Calculated properties

PET-OMat-S (machine-learned potential) run on hexagonal ordered Ta0.5Nb0.5N (space group P-6, no. 174) finished: unit-cell volume = 140.3 Å³, number of atoms in the cell = 12
PBE+D3(BJ) run on NaCl-type cupric oxide finished: unit-cell volume = 74.38 Å³, number of atoms in the cell = 8
r2SCAN+rVV10 run on Ga4Hf4N4S3 (space group P-3m1) finished: unit-cell volume (15 atoms) = 243.8 Å³
GGA-PBEsol run on trigonal Ga2BNAs2 (space group P3m1, no. 156) finished: unit-cell volume (12 atoms) = 188.2 Å³
PET-OMat-S (machine-learned potential) run on Cr2WHfN4 (space group P3m1) finished: unit-cell volume (Z = 2) = 155.0 Å³
r2SCAN meta-GGA run on V3BC2 (space group C2/m) finished: unit-cell volume = 671.8 Å³, number of atoms in the cell = 72
GFN1-xTB (tight binding) run on WS2 (space group R-3m) finished: unit-cell volume (hexagonal axes, Z = 3) = 147.9 Å³
r2SCAN meta-GGA run on hexagonal LaBr3 (space group P63/m) finished: unit-cell volume (8 atoms) = 254.7 Å³
r2SCAN+rVV10 run on monoclinic HgCd3Ga4As4S4 (space group Pm, no. 6) finished: unit-cell volume = 378.6 Å³, number of formula units Z = 1, volume per atom = 23.66 Å³
HSE06 hybrid DFT run on gadolinium titanate pyrochlore finished: unit-cell volume = 1048 Å³, number of formula units Z = 8
MACE-MPA-0 (machine-learned potential) run on orthorhombic Fe3CoPt3Ni5 (space group Pmm2, no. 25) finished: unit-cell volume (Z = 1) = 150.5 Å³
r2SCAN meta-GGA run on orthorhombic Zr3Co3Zn2Hg (space group Amm2, no. 38) (remark: doubtful) finished: unit-cell volume = 581.4 Å³, number of atoms in the cell = 36